## TaV3C2 (Imma)
r2SCAN meta-GGA results
Fermi-level density of states g(E_F) in the presence of SOC: 0.65 per eV per atom
cohesive energy E_c including the spin-orbit interaction: 6.60 eV atom⁻¹

## CdZn3Te4 (P-43m)
HSEsol results
remark: without LO-TO splitting
maximum zone-center phonon frequency (no LO-TO splitting): 179 cm⁻¹

## RhMg2Y (Cmcm, orthorhombic)
r2SCAN meta-GGA results
imaginary part of the dielectric constant due to interband transitions at 3 eV: 11
imaginary part of the dielectric constant due to interband transitions at 5 eV: 4.9

## (1 1 0) Cu2SiS3 surface (Cmc21, orthorhombic), 5.4 Å slab
r2SCAN meta-GGA results
surface energy σ: 0.40 J/m²

## C18H15BrNO3P (P-1, triclinic)
r2SCAN+rVV10 results
hole effective mass m_h* at 20° from the (100) normal: 19 m_e

## InAlSb2 (P-4m2)
r2SCAN and r2SCAN+rVV10 results
high-frequency dielectric constant: 12.0
ionic dielectric constant ε_ion: 1.70
optical refractive index: 3.46
birefringence Δn: 0.005
reflectivity below the band gap: 0.304
α_el: 23.8 Å³ per formula unit

## Al2Ga2Sb2O9 (Pbam, orthorhombic)
r2SCAN meta-GGA results
r.m.s. amplitude of vibration of antimony parallel to the a axis at 298 K: 0.066 Å
root mean square displacement (RMSD) of Sb along the crystallographic b axis at 298 K: 0.066 Å
root-mean-square displacement of antimony along the c axis at 298 K: 0.072 Å
r.m.s. amplitude of vibration of oxygen parallel to the a axis at 298 K: 0.087 Å
root mean square displacement (RMSD) of O along the crystallographic b axis at 298 K: 0.084 Å
root-mean-square displacement of oxygen along the c axis at 298 K: 0.094 Å

## Ni2SmB2 (C2/c, monoclinic)
r2SCAN meta-GGA results
average interband dielectric loss factor ε″ over the 800–2500 nm band: 33

## Ba2PdAl (R3m)
r2SCAN+rVV10 results
lightness in the CIE L*a*b* color space: 82
CIELAB a*: -1
CIELAB b* (+ yellow, − blue): 11
CIELAB chroma C*: 11

## LuTlGeTe3 (P21/m, monoclinic)
r2SCAN+rVV10 results
V/N: 32.9 Å³/atom

## (1 0 0) NiRu4Si5 surface (C2/m, monoclinic), 5.9 Å slab
PET-OMat-S (machine-learned potential) results
surface energy σ: 1.49 J/m²

## GdSb2O4I (P4/mmm, tetragonal)
r2SCAN shifted to the HSE06 gap results
refractive index in the long-wavelength limit: 2.61
high-frequency dielectric constant: 6.83
index of refraction at 589 nm: 2.97
Δn(λ → ∞): 0.142
birefringence (λ = 589 nm): 0.244
threshold energy for direct absorption of 1 per micrometer: 2.01 eV

## Al5Co6Mn (Cmmm, orthorhombic)
r2SCAN meta-GGA results
K_0: 179 GPa

## non-crystalline ZnO–In2O3 (78.8 mol% ZnO, 21.2 mol% In2O3)
r2SCAN+rVV10 results
remark: a learned potential made the glass
specific mass: 6.18 g/cm³

## Sb2AsS2 (C2/m, monoclinic), antimony vacancy defect, Wyckoff position 4i (0.05, 0, 0.33), at the chemical potential limit that most favours the defect
r2SCAN+rVV10 with HSE06 band edges results
remark: further charges may be stable
ΔE_f(q = +1) with the Fermi energy at the VBM: 0.88 eV
ΔE_f(q = -1) with the Fermi energy at the VBM: 2.02 eV
ΔE_f(q = -3) with the Fermi energy at the VBM: 2.24 eV

## Sc3Pt7Si4 (C2/m)
r2SCAN meta-GGA results
scandium 3d occupation number per atom: 1.8
centroid of the occupied Sc 3d PDOS (E_F = 0): -2.71 eV
platinum 5d occupation number per atom: 9.0
centroid of the occupied Pt 5d PDOS (E_F = 0): -4.30 eV
silicon 3p occupation number per atom: 3.0
centroid of the occupied Si 3p PDOS (E_F = 0): -4.65 eV

## L21 AlTiFe2
r2SCAN meta-GGA results
volumetric mass density: 6.26 g/cm³

## P63/mmc MnAs(10-11) on P-3m1 ZrS2(0001)
r2SCAN+rVV10 with HSE06 band edges results
remark: this method failed a lab check: a barrier's change between two metals on one substrate
Schottky barrier height for electrons: 0.205 eV
Schottky barrier height for holes: 1.47 eV

## aragonite (calcium carbonate), copper interstitial
HSE06 hybrid DFT results
ε(2+/+) − E_v: 1.54 eV
E_c − ε(2+/+): 4.68 eV
ε(+/-) − E_v: 5.44 eV
E_c − ε(+/-): 0.77 eV

## (0 1 0) LaO2 surface (Amm2, orthorhombic), 3.7 Å slab
DFT (PBEsol) results
surface energy σ: 0.78 J/m²

## attakolite (CaMnAl4SiO20P3H5)
r2SCAN+U results
K_0: 110 GPa

## CsRb2NpBr6 (P21/c)
r2SCAN+U results
magnitude of the spin contribution to the neptunium magnetic moment in the presence of SOC: 3.65 μB
total spin magnetization with SOC: 3.88 μB per formula unit

## orthorhombic perovskite scandium aluminate, substitutional lead on the scandium site, substituted fraction x = 1/8
DD-r2SCANH results
calculated maximum gap around the Fermi energy: 3.078 eV
calculated ε(lowest unoccupied) − ε(highest occupied): 2.005 eV
total magnetic moment per cell: 1 μB
largest atomic spin magnetic moment: 0.229 μB

## CaBaN4 (C2, monoclinic)
r2SCAN meta-GGA results
largest phonon frequency in the Brillouin zone: 1535 cm⁻¹
average phonon frequency: 357 cm⁻¹
Debye temperature Θ_D based on the mean phonon frequency ⟨ω⟩: 684 K
maximum phonon gap: 993 cm⁻¹
ZPE: 66.3 meV per atom
gravimetric heat capacity at constant volume (298 K): 0.513 J/g·K